DFT results

compound; symmetry; theory; peak electromechanical coupling k² of the shear thickness mode [%]; maximum e_31,f of a clamped film [C/m²]; maximum energy harvesting figure of merit [GPa]
Sr3Al3NbSi2O14; P321, no. 150; r2SCAN; 4.0; 0.61; 4.0